| Compound | Space group | Case | Theory | Remark | Result |
|---|---|---|---|---|---|
| CoPd₂ | C2/m, monoclinic | - | GGA-PBEsol | - | lowest optical phonon at the zone centre (negative if imaginary) 73.97 cm⁻¹ |
| AlVO4 | P2/c | - | GGA-PBEsol | - | lowest optical phonon at the zone centre (negative if imaginary) 134.6 cm⁻¹; mean electronic relative permittivity 7.036; long-wavelength refractive index (mean over directions) 2.652 |
| WMo₃SSe₇ | P3m1, trigonal | - | r2SCAN+D3(BJ) | - | lowest optical phonon at the zone centre (negative if imaginary) 17.49 cm⁻¹ |
| Sr2AlNbO6 | Fm-3m | - | GGA-PBEsol | doubtful: two programs disagree under PBEsol | lowest optical phonon at the zone centre (negative if imaginary) -47.85 cm⁻¹ |
| ScAg₂Zn₃ | P6/mmm, hexagonal | - | GGA-PBEsol | - | lowest optical phonon at the zone centre (negative if imaginary) -28.70 cm⁻¹ |
| Ga₃Al₂As₄Sb | R3m, rhombohedral | - | PET-OMat-S+D3(BJ) (machine-learned potential) | - | lowest optical phonon at the zone centre (negative if imaginary) 40.03 cm⁻¹; mean lattice thermal conductivity at 300 K 19.13 W/(m K); lattice thermal conductivity across the c axis at 300 K 21.51 W/(m K); lattice thermal conductivity along the c axis at 300 K 14.37 W/(m K); mean lattice thermal conductivity at 300 K with a single isotope of each element 19.39 W/(m K) |
| Sr2Ga2Si2PN5 | P1 | - | MACE-MPA-0+D3(BJ) (machine-learned potential) | - | lowest optical phonon at the zone centre (negative if imaginary) 74.38 cm⁻¹ |
| stannite Cu₂CdSiTe₄ | I-42m, tetragonal | -1% uniaxial deformation along [100] | PET-MAD-S 1.6 (machine-learned potential) | - | lowest optical phonon at the zone centre (negative if imaginary) 46.61 cm⁻¹ |
| Ca₂La₄Pb₂ON | I4/mmm, tetragonal | - | r2SCAN meta-GGA | - | lowest optical phonon at the zone centre (negative if imaginary) 51.69 cm⁻¹ |
| RhPdZnAl | P4mm, tetragonal | at p = 12 GPa | HSE06 hybrid DFT | - | lowest optical phonon at the zone centre (negative if imaginary) 140.7 cm⁻¹ |
| La₄N₂S₃ | C2/c, monoclinic | +1.5% uniaxial deformation along [010] | r2SCAN meta-GGA | - | lowest optical phonon at the zone centre (negative if imaginary) 71.26 cm⁻¹; mean electronic relative permittivity 6.312; long-wavelength refractive index (mean over directions) 2.512 |
| L12 TaRh₃ | - | [110] axis strained by -3.6%, remaining dimensions unchanged | HSE06 hybrid DFT | - | lowest optical phonon at the zone centre (negative if imaginary) 130.8 cm⁻¹ |
| In₂PAs | R3m, rhombohedral | +2% (0001) biaxial strain | PET-OMat-S (machine-learned potential) | - | lowest optical phonon at the zone centre (negative if imaginary) 37.87 cm⁻¹ |
| Ti₄IrCu | P4/mmm, tetragonal | - | GGA-PBEsol | - | lowest optical phonon at the zone centre (negative if imaginary) 97.69 cm⁻¹ |
| Ca2HfZrAs4 | P2/m | - | GGA-PBEsol | - | lowest optical phonon at the zone centre (negative if imaginary) 82.59 cm⁻¹ |
| Cd₅Hg₂S₆Se | Imm2, orthorhombic | -1% uniaxial deformation along [100] | HSE06 hybrid DFT | - | lowest optical phonon at the zone centre (negative if imaginary) 23.40 cm⁻¹ |
| TaVRu2 | P4/mmm | - | DFT-LDA | - | lowest optical phonon at the zone centre (negative if imaginary) 101.3 cm⁻¹ |
| AgCuTl₂S₄ | I-42m, tetragonal | (001) biaxial strain, ε∥ = +3.6%, ε⊥ = 0 | r2SCAN meta-GGA | - | lowest optical phonon at the zone centre (negative if imaginary) 46.27 cm⁻¹ |
| zinc blende cobalt mononitride | - | -3% uniaxial deformation along [110] | DFT-LDA | - | lowest optical phonon at the zone centre (negative if imaginary) 656.0 cm⁻¹ |
| Hf₃Ru₂Ni | P4/mmm, tetragonal | - | GGA-PBEsol | - | lowest optical phonon at the zone centre (negative if imaginary) 72.64 cm⁻¹ |
| LiZrSe₂ | P-3m1, trigonal | -1.5% uniaxial deformation along [0001] | MACE-MPA-0 (machine-learned potential) | - | lowest optical phonon at the zone centre (negative if imaginary) 129.8 cm⁻¹ |
| Au₅CuBi₄ | I4, tetragonal | - | r2SCAN meta-GGA | - | lowest optical phonon at the zone centre (negative if imaginary) 28.60 cm⁻¹ |
| Rh2Pd3 | I4/mmm | - | GGA-PBEsol | - | lowest optical phonon at the zone centre (negative if imaginary) 93.63 cm⁻¹ |
| SnGe₄C | I-4m2, tetragonal | - | DFT-LDA | - | lowest optical phonon at the zone centre (negative if imaginary) 56.92 cm⁻¹ |
| GeSi2 | I41/amd | -2% uniaxial strain along [100] | r2SCAN meta-GGA | - | lowest optical phonon at the zone centre (negative if imaginary) 111.0 cm⁻¹; mean lattice thermal conductivity at 300 K 70.11 W/(m K); lattice thermal conductivity across the c axis at 300 K 78.53 W/(m K); mean lattice thermal conductivity at 300 K with a single isotope of each element 82.59 W/(m K) |
| LaZn2P2 | I4/mmm | - | GGA-PBEsol | - | lowest optical phonon at the zone centre (negative if imaginary) 90.59 cm⁻¹; resistivity from phonons at 300 K (in the basal plane) 37.43 μΩ cm; resistivity from phonons at 300 K (along c) 29.34 μΩ cm; electron-phonon coupling constant λ 0.370; electrons' mean free path at 300 K 6.686 nm |
| LuMoO₄Br | P-1, triclinic | - | HSE06 hybrid DFT | - | lowest optical phonon at the zone centre (negative if imaginary) 50.69 cm⁻¹ |
| CdPb₅Se₃Te₃ | P3m1, trigonal | - | GGA-PBEsol | - | lowest optical phonon at the zone centre (negative if imaginary) 17.08 cm⁻¹ |
| LaPd₂SbAs | Cmcm, orthorhombic | with the lattice vectors of LaMn₂SbAs | r2SCAN meta-GGA | - | lowest optical phonon at the zone centre (negative if imaginary) -48.90 cm⁻¹ |
| NiAg₂ | I4/mmm, tetragonal | - | GGA-PBEsol | - | lowest optical phonon at the zone centre (negative if imaginary) 110.8 cm⁻¹ |
| Au₂MgZn | P4/mmm, tetragonal | with the lattice vectors of Au₂AgZn | SOGGA | - | lowest optical phonon at the zone centre (negative if imaginary) 63.59 cm⁻¹ |
| PtTeBr₂ | P2₁/m, monoclinic | - | r2SCAN+rVV10 | - | lowest optical phonon at the zone centre (negative if imaginary) 34.71 cm⁻¹ |